DFT results

F2 O2 Te1 [Pmm2, No. 25] (same cell size and shape as WO2F2) was studied in r2SCAN+rVV10, where its maximum zone-centre vibrational frequency of the computational cell equals 844.3 cm^-1.

I5 In1 Pb2 [I4/mcm, No. 140] was studied in r2SCAN+rVV10, where its ΔE_hull equals 16 meV per atom, its atomisation energy per atom equals 2.68 eV atom⁻¹, its mass density equals 6.53 g/cm3 and its spin-orbit-corrected formation energy per atom equals -0.592 eV atom⁻¹.

Within DFT (r2SCAN), Fe1 P1 Sc1 [P-62m, No. 189] is found to have a number of 3d electrons per scandium atom in filled states of 2.1, an occupied Sc 3d band center relative to the Fermi level of -2.65 eV, a number of 3d electrons per iron atom in filled states of 6.9, an occupied Fe 3d band center relative to the Fermi level of -2.06 eV, a number of 3p electrons per phosphorus atom in filled states of 4.0 and an occupied P 3p band center relative to the Fermi level of -4.37 eV.

Within DFT (r2SCAN), Ba2 O1 Sc2 Sn2 [I4/mmm, No. 139] is found to have a magnitude of the Sc quadrupole coupling constant of 2.53 MHz, a frequency of the uppermost Sc NQR line of 0.502 MHz, an electric field gradient (EFG) Vzz at tin nuclei of 1.17 ×10²¹ V/m², an EFG asymmetry (Sn) of 0.00, an electric field gradient (EFG) Vzz at oxygen nuclei of -1.57 ×10²¹ V/m² and an EFG asymmetry (O) of 0.00.

Cl1 O2 Pu2 [P-3m1, No. 164] was studied in DFT (r2SCAN), where its mean atomic volume equals 19.1 A^3/atom.

Within DFT (r2SCAN), SrZn3Al2 [Cmcm] is found to have a perceptual lightness L* of 86, a CIE a* of -1, a CIE b* of -1 and a C* of 1.

Within DFT (r2SCAN), Al2 Cu1 Ru1 [P4/mmm, No. 123] is found to have a spectral width of the indefinite-permittivity range of 0.00 eV and an interband ε2 averaged over 800–2500 nm of 16.

Within DFT (r2SCAN), 3R-CaSi2 [R-3m] is found to have an average phonon frequency of the Ca atoms of 177 cm^-1 and an average phonon frequency of the Si atoms of 285 cm^-1.

Mg1 Ni1 O7 P2 [P21/c, No. 14] was studied in r2SCAN+U shifted to the HSE06 gap, where its photon energy at which the direct absorption coefficient reaches 1 μm⁻¹ equals 5.83 eV, its calculated blueshift of the absorption onset from the bandgap equals 0.07 eV, its photon energy at which the direct absorption coefficient reaches 10 μm⁻¹ equals 6.56 eV, its α at 589 nm (direct transitions only) equals 0.00 per μm and its ideal solar cell efficiency for a 0.5 μm thick absorber with direct absorption only equals 0.0 %.

NaGaThCl6 [P42nm] was studied in r2SCAN+rVV10, where its mean atomic volume equals 30.5 A^3/atom.

Within DFT (r2SCAN), Cu3 Pd2 Zn3 [Pmmm, No. 47] is found to have an electric field gradient (EFG) Vzz at palladium nuclei of -2.71 ×10²¹ V/m², an EFG asymmetry (Pd) of 0.87, a magnitude of the Pd quadrupole coupling constant of 43.3 MHz and a frequency of the uppermost Pd NQR line of 11.7 MHz.

Within GFN1-xTB (tight binding), Ge4 Si1 Sn3 [Amm2, No. 38] is found to have a softest optical mode frequency at q = 0 (negative if unstable) of 32.76 cm^-1.

Co1 Cr1 Ta1 Ti1 [F-43m, No. 216] was studied in DFT (r2SCAN), where its magnetic moment equals 0.00 μ_B/atom.

Ag2 Au1 Ga1 [P4/mmm, No. 123] was studied in DFT (r2SCAN), where its interband ε2 averaged over 800–2500 nm equals 26.

ScAu4In [C2/m] was studied in DFT (r2SCAN), where its product of resistivity and electron mean free path along the least favourable axis equals 17.1 ×10⁻¹⁶ Ω m².

Within r2SCAN+rVV10, B2 Ba3 Se6 [C2/m, No. 12] is found to have a formation energy per atom of -1.38 eV atom⁻¹.